* Na3Mg2In3 [R-3m]: r2SCAN+rVV10 unit cell volume (hexagonal axes) 1148 Å³, number of formula units Z 6
* CdSiP2 [I-42d]: HSE unit cell volume (Z = 4) 339.2 Å³
* BaSrMg2 [Cm]: PET-MAD-S 1.6 (machine-learned potential) cell volume 315.7 Å³, number of formula units Z 2
* La2Pt2O3N [Fmmm]: MACE-MPA-0 (machine-learned potential) (remark: doubtful: it relaxed to a cell whose proportions differ from the given one's by over 8%) volume of the conventional unit cell 471.2 Å³, number of atoms in the cell 32
* Cd2Be3Te5 [I-4m2]: HSE unit cell volume 541.3 Å³, number of atoms in the cell 20
* Ba2GaSe [Cmcm]: PET-OMAD-S (machine-learned potential) conventional cell volume 569.8 Å³, number of atoms in the cell 16, volume per atom 35.61 Å³
* LuMoN3 [Ama2]: SCAN+rVV10 unit cell volume (Z = 4) 277.5 Å³
* rock-salt tin monoarsenide: CHGNet 0.3.0 (machine-learned potential) cell volume V 198.8 Å³, number of formula units Z 4
* CaPd2Sn [C2/m]: r²SCAN volume of the conventional unit cell (Z = 2) 169.9 Å³
* PbHgTe2 [R-3m]: GGA-PBE volume of the unit cell (hexagonal axes) 384.1 Å³, number of atoms in the cell 12
* Hf2CuAuZn8 [Immm]: GGA-PBEsol conventional cell volume (Z = 2) 361.9 Å³
* VMo2Si2C5 [P3m1]: r²SCAN cell volume V (Z = 1) 115.2 Å³, volume per atom 11.52 Å³